{"compound": "Cs2AgZnS5C5N5", "space_group": "Pmn21", "method": "r²SCAN", "electrons per atom (filled shells, C 2p)": 2.1, "band centre from the valence band top (filled shells, C 2p) [eV]": -4.70, "electrons per atom (filled shells, N 2p)": 3.9, "band centre from the valence band top (filled shells, N 2p) [eV]": -4.26, "electrons per atom (filled shells, S 3p)": 4.3, "band centre from the valence band top (filled shells, S 3p) [eV]": -2.69}
{"compound": "Ga3O3N", "space_group": "P1", "method": "r²SCAN", "electrons per atom (filled shells, N 2p)": 4.4, "band centre from the valence band top (filled shells, N 2p) [eV]": -1.96}
{"compound": "Cs2CeNdS4", "space_group": "P-3m1", "method": "r2SCAN+rVV10", "electrons per atom (filled shells, S 3p)": 4.9, "band centre from the valence band top (filled shells, S 3p) [eV]": -3.07}
{"compound": "V6BaCs4O18", "space_group": "R3c", "method": "r²SCAN", "electrons per atom (filled shells, Cs 5p)": 6.0, "band centre from the valence band top (filled shells, Cs 5p) [eV]": -5.56, "electrons per atom (filled shells, Ba 5p)": 6.0, "band centre from the valence band top (filled shells, Ba 5p) [eV]": -9.67, "electrons per atom (filled shells, V 3d)": 3.0, "band centre from the valence band top (filled shells, V 3d) [eV]": -2.68}
{"compound": "Cr2FeIr6", "space_group": "Fmmm", "method": "r²SCAN", "electrons per atom (filled shells, Cr 3d)": 5.0, "band centre from the Fermi level (filled shells, Cr 3d) [eV]": -2.27, "electrons per atom (filled shells, Fe 3d)": 6.5, "band centre from the Fermi level (filled shells, Fe 3d) [eV]": -3.38, "electrons per atom (filled shells, Ir 5d)": 7.9, "band centre from the Fermi level (filled shells, Ir 5d) [eV]": -3.56}
{"compound": "Mg4ZrNb3N8", "space_group": "R-3m", "method": "r²SCAN", "electrons per atom (filled shells, Zr 4d)": 2.2, "band centre from the Fermi level (filled shells, Zr 4d) [eV]": -4.98, "electrons per atom (filled shells, Nb 4d)": 3.2, "band centre from the Fermi level (filled shells, Nb 4d) [eV]": -4.66, "electrons per atom (filled shells, N 2p)": 4.4, "band centre from the Fermi level (filled shells, N 2p) [eV]": -4.54}
{"compound": "Li2CrVP4O14", "space_group": "P1", "method": "r2SCAN+U", "electrons per atom (filled shells, Cr 3d)": 4.0, "band centre from the valence band top (filled shells, Cr 3d) [eV]": -3.00, "electrons per atom (filled shells, V 3d)": 3.0, "band centre from the valence band top (filled shells, V 3d) [eV]": -2.16, "electrons per atom (filled shells, P 3p)": 1.1, "band centre from the valence band top (filled shells, P 3p) [eV]": -6.86}
{"compound": "Ta2AgF12", "space_group": "P-1", "method": "r2SCAN+rVV10", "electrons per atom (filled shells, Ag 4d)": 9.2, "band centre from the valence band top (filled shells, Ag 4d) [eV]": -1.95, "electrons per atom (filled shells, Ta 5d)": 2.0, "band centre from the valence band top (filled shells, Ta 5d) [eV]": -4.27, "electrons per atom (filled shells, F 2p)": 5.5, "band centre from the valence band top (filled shells, F 2p) [eV]": -2.90}